Computed values

Task: estimate the HSE06 result for monoclinic Sr2AgCl6 [P21/c].
Answer: computed band gap 1.48 eV

Task: estimate the CHGNet 0.3.0 (machine-learned potential) result for monoclinic Ca2FeCuO4 [C2/m] (under an applied pressure of 4.5 GPa).
Answer: volume 12.5 Å³/atom